formula  space group  system  functional  result
tetragonal La<sub>4</sub>CaTe<sub>5</sub>(110) surface  #139  12.7 Å slab  HSE06  density of states N(E) averaged over approximately E<sub>F</sub> ± 0.2 eV 0.446 states/eV per atom
trigonal SnHfSe<sub>2</sub>Te<sub>2</sub>  #156  at p = 1.5 GPa  LDA  density of states N(E) averaged over approximately E<sub>F</sub> ± 0.2 eV 0.236 states/eV per atom
In3AsSb2  Cm  -  r2SCAN  density of states N(E) averaged over approximately E<sub>F</sub> ± 0.2 eV 0.381 states/eV per atom
Hf2VCN2  Cm  -  BLYP  density of states N(E) averaged over approximately E<sub>F</sub> ± 0.2 eV 0.693 states/eV per atom
trigonal InPd<sub>3</sub>Hf<sub>2</sub>(10-10) surface  #164  4.0 Å slab  r2SCAN  density of states N(E) averaged over approximately E<sub>F</sub> ± 0.2 eV 0.547 states/eV per atom
tetragonal Ni<sub>5</sub>Co  #123  -0.8% uniaxial strain parallel to [110]  r2SCAN  density of states N(E) averaged over approximately E<sub>F</sub> ± 0.2 eV 1.062 states/eV per atom; spin polarization ratio near the Fermi energy -75.81 %; largest local spin magnetic moment μ<sub>spin</sub> 1.983 μB; elastic strain energy 0.360 meV atom⁻¹; axial stress under uniaxial loading (tensile positive) -1.268 GPa
Nb<sub>5</sub>Ta<sub>2</sub>  -  (0001) slab, ≈13-Å-thick layer, film plane {111} in the underlying cubic frame  r2SCAN  density of states N(E) averaged over approximately E<sub>F</sub> ± 0.2 eV 1.252 states/eV per atom
La4Pd2Zn2BC  I4/mmm  -2.4% uniaxial strain along [100]  r2SCAN+SOC  density of states N(E) averaged over approximately E<sub>F</sub> ± 0.2 eV 0.581 states/eV per atom; elastic strain energy 2.300 meV atom⁻¹; axial stress under uniaxial loading (tensile positive) -1.273 GPa
tetragonal Cu<sub>4</sub>Sc<sub>3</sub>  #139  biaxial ε<sub>∥</sub> = -1.6%, (001) plane  HSE06  density of states N(E) averaged over approximately E<sub>F</sub> ± 0.2 eV 0.395 states/eV per atom; spin polarization ratio near the Fermi energy 23.43 %; largest local spin magnetic moment μ<sub>spin</sub> 0.348 μB; elastic strain energy 3.359 meV atom⁻¹; mean biaxial stress (tension positive) -2.124 GPa
tetragonal Ga<sub>2</sub>CuIr<sub>2</sub>FeTi<sub>2</sub>  #115  biaxial ε<sub>∥</sub> = -1.5%, (001) plane  PBEsol  density of states N(E) averaged over approximately E<sub>F</sub> ± 0.2 eV 0.531 states/eV per atom; spin polarization ratio near the Fermi energy 11.70 %; largest local spin magnetic moment μ<sub>spin</sub> 0.197 μB; elastic strain energy 2.743 meV atom⁻¹; mean biaxial stress (tension positive) -1.224 GPa
delafossite CoPtO<sub>2</sub>  -  at p = 15 GPa  HSE12s  density of states N(E) averaged over approximately E<sub>F</sub> ± 0.2 eV 0.055 states/eV per atom
hexagonal Fe<sub>5</sub>Si  #189  -  PBEsol  density of states N(E) averaged over approximately E<sub>F</sub> ± 0.2 eV 1.145 states/eV per atom; spin polarization ratio near the Fermi energy 16.18 %; largest local spin magnetic moment μ<sub>spin</sub> 0.955 μB
VWB4  Pmmm  +2% uniaxial strain along [100], other dimensions held  r2SCAN  density of states N(E) averaged over approximately E<sub>F</sub> ± 0.2 eV 0.423 states/eV per atom; elastic strain energy 6.420 meV atom⁻¹; axial stress under uniaxial loading (tensile positive) 12.20 GPa
trigonal W<sub>2</sub>Ge  #164  -  HISS+SOC  density of states N(E) averaged over approximately E<sub>F</sub> ± 0.2 eV 0.410 states/eV per atom; average v<sub>F</sub> 7.139 10⁵ m/s
hexagonal SnCo<sub>3</sub>CaGe  #187  -  r2SCAN  density of states N(E) averaged over approximately E<sub>F</sub> ± 0.2 eV 0.721 states/eV per atom; G<sub>Hill</sub> 69.64 GPa; E<sub>Hill</sub> 175.5 GPa; elastic constant C<sub>11</sub> 180.5 GPa; elastic constant C<sub>12</sub> 57.60 GPa; elastic constant C<sub>13</sub> 99.81 GPa
cubic NbO  #221  -  r2SCAN  density of states N(E) averaged over approximately E<sub>F</sub> ± 0.2 eV 0.333 states/eV per atom